- PtBaSb [No. 194]: r2SCAN+rVV10 net magnetic moment 0.00 μB/formula unit
- tetragonal BiOBr: r2SCAN+D4 net magnetic moment 0.00 μB/formula unit